Simulation summary

## Sr2Al7Sn (space group P-4m2)
r²SCAN results
absorption cross section per particle volume (C_abs/V) for a small sphere immersed in water, 400 to 700 nm: 9.1 μm²/μm³
absorption cross section per particle volume (C_abs/V) for a small sphere immersed in water, 700 to 1350 nm: 4.0 μm²/μm³